Rb2SeCl4IBr [I4mm] by r²SCAN → unit cell volume (Z = 2) 575.9 Å³, volume per atom 31.99 Å³
CdI2-type SiS2 [P-3m1] by rVV10 → unit-cell volume (3 atoms) 55.97 Å³, volume per atom 18.66 Å³
L12 Cu3Ag by HSEsol → volume of the conventional unit cell 51.67 Å³, number of formula units Z 1
TaHf2YO8 [I-4] by MACE-MPA-0 (machine-learned potential) → unit cell volume 284.7 Å³, number of formula units Z 2
CsInSeTe [Fmmm] by PET-OMAD-S (machine-learned potential) → volume of the unit cell 1125 Å³, number of formula units Z 8, volume per atom 35.16 Å³
Al4Ag [C2/m] by HSE → unit cell volume 166.1 Å³, number of atoms in the cell 10, volume per atom 16.61 Å³
SrPd2Au3 [P6/mmm] by r²SCAN → volume of the unit cell 120.8 Å³, number of atoms in the cell 6
LaInTe [P4/nmm] by r2SCAN+rVV10 → unit cell volume 184.0 Å³, number of atoms in the cell 6
ordered Sn0.5Ge0.5 [Pmma] by GGA-PBEsol → unit cell volume (4 atoms) 114.1 Å³
InEu3O [Pm-3m] by r2SCAN+rVV10 → conventional cell volume (5 atoms) 124.7 Å³
ZnTe [P6422] by Stillinger-Weber (force field) (remark: doubtful: it relaxed to a cell whose proportions differ from the given one's by over 8%) → unit cell volume (Z = 3) 160.8 Å³
AlMoN2 [P3m1] by LAK → unit cell volume (Z = 1) 45.43 Å³
Ag4PdNiY6 [C2/m] by r²SCAN → unit cell volume (24 atoms) 542.7 Å³
In15Ba24SbP32 [P1] by HSEsol → unit-cell volume (Z = 1) 2113 Å³
InGdS2 [R-3m] by r²SCAN → unit cell volume (hexagonal axes, 12 atoms) 315.6 Å³
AlSi2P5 [Cc] by r²SCAN → cell volume V (Z = 4) 542.1 Å³
TaHfN2 [P4/nmm] by PET-MAD-S 1.6 (machine-learned potential) → unit cell volume (Z = 2) 89.02 Å³
ZnHf2C [Cmcm] by r²SCAN → unit cell volume 249.3 Å³, number of atoms in the cell 16
GaInO3 [R-3] by HSE → cell volume V (hexagonal axes) 332.7 Å³, number of formula units Z 6, volume per atom 11.09 Å³
In2O3 [C2/m] by PET-MAD-S 1.6+D3(BJ) (machine-learned potential) → cell volume (Z = 6) 364.0 Å³
Sr4Al6WO16 [I-43m] by r²SCAN → unit cell volume (54 atoms) 866.2 Å³
ordered In0.5Al0.5Bi [P3m1] by r²SCAN → volume of the conventional unit cell (4 atoms) 142.1 Å³, volume per atom 35.53 Å³
ZnPt2In [Pmm2] by GGA-PBEsol → cell volume (4 atoms) 63.16 Å³, volume per atom 15.79 Å³
Sn2Mg2Sb3N [C2] by r²SCAN → conventional cell volume 442.7 Å³, number of formula units Z 2